Cu1 La2 Pd3 Si4 (P-4m2) was studied in DFT (r2SCAN), where its optical absorption per unit volume of a small spherical particle in water between 400 and 700 nm equals 22 μm²/μm³ and its optical absorption per unit volume of a small spherical particle in water between 700 and 1350 nm equals 7.4 μm²/μm³. ordered Ti2CSe0.5S0.5 (P-6m2) was studied in DFT (r2SCAN), where its optical absorption per unit volume of a small spherical particle in water between 400 and 700 nm equals 18 μm²/μm³ and its optical absorption per unit volume of a small spherical particle in water between 700 and 1350 nm equals 6.5 μm²/μm³.